1. Sb2Te3(0001) on hexagonal CdSe(0001)A: r2SCAN+rVV10 W_sep 0.355 J/m^2, closest atomic contact across the interface 3.19 Å, interfacial dipole shift -0.473 eV